DFT results

Calculations on O3-sodium cobalt oxide (R-3m) (300 K) with r2SCAN+U yield a lattice thermal conductivity κ_L of an individual 100 nm crystallite along the a axis of 36 W/(m·K), a single-grain lattice thermal conductivity κ_l (b axis, 100 nm grain) of 36 W/(m·K) and a κ_L ∥ c (within one 100 nm grain) of 8.8 W/(m·K).